Simulation summary

According to HSE06, Pb2HgSeTe2 (space group I4/mmm) has a formation energy of -0.32 eV per atom.
According to r²SCAN, Ni5Zn3Ga2 (space group C2/m, No. 12) has a magnetic moment of 0.00 μB per atom.
According to r²SCAN+U, BiZn2FeTi2(PO4)6 (space group R3, No. 146) has a bulk modulus of 113 GPa.
At the HSE06+D3 level, rock-salt BaO (space group Fm-3m, No. 225) shows a formation energy of -2.75 eV per atom. When it is measured, the formation enthalpy is -553.5 kJ/mol.